Formula, Symmetry, System, Functional, Remark, Result
MnCr2Co6Ge3, "C2/m, No. 12", -, PET-OMat-S (machine-learned potential), -, S-wave velocity of the polycrystalline material 3.100 km/s; Debye temperature derived from elastic moduli 452.6 K
orthorhombic inverse perovskite Sr3SiO(100) covered by monoclinic TaAs2(20-1), -, -, r²SCAN+rVV10, -, minimum atom–atom distance between film and substrate 2.48 Å; interface dipole potential 2.95 eV
SrSiO3, Pm-3m, -, r²SCAN shifted to the HSE06 gap, -, photon energy hν at the 10 per micron onset of direct absorption 8.49 eV; α at 589 nm (direct transitions only) 0.00 per μm; theoretical maximum power conversion efficiency of a 0.5 μm thick solar cell from direct absorption 0.0 %
CsNaPtP2, "Cmcm, No. 63", -, r²SCAN+rVV10, -, Bader volume averaged over Cs sites 34.0 Å3; Bader volume averaged over Na sites 10.3 Å3; Bader volume averaged over Pt sites 23.9 Å3; Bader volume averaged over P sites 28.1 Å3
K3MnCrO8, "R3m, No. 160", hole carriers, r²SCAN + SOC, "The undoped crystal's own electrons and holes change the coefficient by 10 μV/K or more up to 10¹⁹ per cm³ at 900 K, and the second set's often at heavier doping and lower temperature too. Those values hang on the gap, and on giving electrons and holes the same relaxation time. r2SCAN usually makes a gap too narrow. HSE06 gives these bands a gap of 2.05 eV", Seebeck coefficient S at T = 600 K and doping concentration 1e+18 cm⁻³ 787 uV/K; Seebeck coefficient S at T = 600 K and doping concentration 1e+19 cm⁻³ 593 uV/K; Seebeck coefficient S at T = 600 K and doping concentration 1e+20 cm⁻³ 396 uV/K; Seebeck coefficient S at T = 600 K and doping concentration 1e+21 cm⁻³ 211 uV/K
In7Bi5, Cm, -, r²SCAN+rVV10, -, Bader volume averaged over In sites 26.9 Å3; Bader volume averaged over Bi sites 33.7 Å3
Y3Au3Sb4, I-43d, "Sn on Sb's site, in the growth that favours it most", r²SCAN with HSE06 band edges, further charges may be stable, formation energy with the Fermi level at midgap 0.40 eV
Sc3Ni3Ga, "Cmcm, No. 63", -, r²SCAN, -, σ_abs/V for a small spherical nanoparticle in water at λ = 400–700 nm 17 μm²/μm³; σ_abs/V for a small spherical nanoparticle in water at λ = 700–1350 nm 5.9 μm²/μm³
hexagonal WC, -, -1.2% uniaxial strain along [1-100], HSEsol, -, electronic density of states near the Fermi level (within about 0.2 eV) 0.089 states/eV per atom; total energy per atom referenced to zero strain 3.471 meV/atom; applied uniaxial stress (σ > 0 for tension) -9.106 GPa
Na2ScPuSe4, P2/m, -, r²SCAN+rVV10, -, ΔHf -1.79 eV per atom
KMnO4, Pnma, electrons, r²SCAN + SOC, "The electrons are so heavy that they may hop rather than move in bands, which the calculation assumes", Seebeck coefficient S at T = 900 K and doping concentration 1e+18 cm⁻³ -858 uV/K; Seebeck coefficient S at T = 900 K and doping concentration 1e+19 cm⁻³ -659 uV/K; Seebeck coefficient S at T = 900 K and doping concentration 1e+20 cm⁻³ -461 uV/K; Seebeck coefficient S at T = 900 K and doping concentration 1e+21 cm⁻³ -261 uV/K
monoclinic Al2O3(100) covered by tetragonal CoPt(100), -, -, r²SCAN+rVV10, this method failed a lab check: work of separation, ideal work of separation 0.76 J m⁻²
SrAl4Se7, Pmn21, -, HSE, -, calculated minimum direct band gap 3.54 eV; calculated energy gap including spin-orbit interaction 3.46 eV
SrCa5S6, C2/m, -, r²SCAN, -, electronic contribution to the dielectric constant 4.54; ionic dielectric constant ε_ion 6.47; optical index n 2.13; birefringence Δn 0.001; optical reflectivity at photon energies below Eg 0.130; electronic polarizability 37.0 Å³ per formula unit
B20 PdGa, -, "neutral Ga vacancy defect, Ga-rich", r²SCAN, -, formation energy before relaxation 2.08 eV; change in total magnetic moment 0.0 μ_B
Al(C4O4)(OH)·3H2O, P-1, -, r²SCAN+rVV10 shifted to the HSE06 gap, -, photon energy hν at the 1 per micron onset of direct absorption 4.48 eV; calculated optical absorption onset relative to Eg 0.03 eV; photon energy hν at the 10 per micron onset of direct absorption 4.55 eV; α at 589 nm (direct transitions only) 0.00 per μm; theoretical maximum power conversion efficiency of a 0.5 μm thick solar cell from direct absorption 0.0 %
MgSc4PdCu2, R-3m, "(11-20) surface, 7.0 Å film", r²SCAN, -, electronic density of states near the Fermi level (within about 0.2 eV) 0.999 states/eV per atom
beta-Ga2O3, C2/m, Ti on Ga's site next to Zr on Ga's site, HSE, -, (2+/+) thermodynamic transition level above the valence band edge 3.15 eV; (2+/+) thermodynamic transition level below the conduction band edge 1.03 eV
BaHgIn3, "I4mm, No. 107", -, r²SCAN, -, resistivity–mean free path product along the worst axis 28.3 ×10⁻¹⁶ Ω m²
Pd3PtIn2, "Cmmm, No. 65", -, r²SCAN, -, electronic density of states at the Fermi level N(EF) 0.31 per eV per atom
YZrPSe, "R3m, No. 160", -, r²SCAN, -, σ_abs/V for a small spherical nanoparticle in water at λ = 400–700 nm 20 μm²/μm³; σ_abs/V for a small spherical nanoparticle in water at λ = 700–1350 nm 7.9 μm²/μm³
AgCuTl2S4, I-4, -, PET-OMAD-S (machine-learned potential), -, second-order elastic constant C44 27.00 GPa; Voigt-Reuss-Hill Poisson ratio ν_VRH 0.370; longitudinal sound velocity vl (polycrystalline) 3.649 km/s; S-wave velocity of the polycrystalline material 1.659 km/s; Debye temperature derived from elastic moduli 195.0 K
CsB9H14, P-1, holes, HSE06 + SOC, "The holes are so heavy that they may hop rather than move in bands, which the calculation assumes", Seebeck coefficient S at T = 900 K and doping concentration 1e+18 cm⁻³ 776 uV/K; Seebeck coefficient S at T = 900 K and doping concentration 1e+19 cm⁻³ 578 uV/K; Seebeck coefficient S at T = 900 K and doping concentration 1e+20 cm⁻³ 379 uV/K; Seebeck coefficient S at T = 900 K and doping concentration 1e+21 cm⁻³ 172 uV/K
hcp Sc, -, -, r²SCAN, -, Im ε_inter at ħω = 3 eV 8.9; Im ε_inter at ħω = 5 eV 2.4
La2Cu2I, "P-6m2, No. 187", -, r²SCAN+rVV10, -, Vzz at the La nucleus -0.17 ×10²¹ V/m²; La quadrupolar asymmetry parameter ηQ 0.00; La quadrupolar coupling magnitude 0.840 MHz; position of the highest-frequency peak in the lanthanum NQR spectrum 0.180 MHz; Vzz at the I nucleus 8.17 ×10²¹ V/m²; I quadrupolar asymmetry parameter ηQ 0.00
BaSWO6, "P3, No. 143", -, optB88-vdW, -, atomic volume 15.6 Å3/atom
Rb2U3ZrO12, R-3m, -, r²SCAN shifted to the HSE06 gap + SOC, -, ordinary refractive index at 589 nm 2.00; refractive index nc at 589 nm 1.99
HfCrSi, "Pnma, No. 62", -, r²SCAN, -, Hf 5d projected DOS at the Fermi level (states/eV per Hf atom) 0.62; Cr 3d projected DOS at the Fermi level (states/eV per Cr atom) 0.68; Si 3p projected DOS at the Fermi level (states/eV per Si atom) 0.16
RbNaInCl3, "P21/m, No. 11", -, r²SCAN+rVV10, -, splitting of the top two valence bands 0.17 eV
CdGeO3, "C2/c, No. 15", -, r²SCAN, -, C44 48.3 GPa; C55 35.8 GPa; C66 42.9 GPa; C15 20.4 GPa; C25 13.7 GPa; C35 24.7 GPa
BaCaS2O8, "R-3, No. 148", -, r²SCAN, -, "lowest zone-centre optic mode frequency (negative when imaginary) 87.58 cm^-1; orientationally averaged electronic relative permittivity εr,∞ 2.619; n∞ (orientational average) 1.618; ne − no -0.023"
Na4Cl3Br, Pm-3m, -, AM05, -, calculated Eg 4.78 eV